DFT results

PBEsol predicts that ordered HgS0.5Te0.5 in Pmc2_1, No. 26 has a unit cell volume (8 atoms) of 237.5 Å³.

PBEsol predicts that Ti3Ag3Pt2 in R-3m, No. 166 has a cell volume (hexagonal axes, 24 atoms) of 378.8 Å³.

PBEsol predicts that Hf2Zr3C2N3 in Immm, No. 71 has a volume of the conventional unit cell of 239.8 Å³ and a number of atoms in the cell of 20.

r2SCAN+rVV10 gives C6O2N4F6 in P2_1/c, No. 14 a unit cell volume of 416.2 Å³ and a number of formula units Z of 2.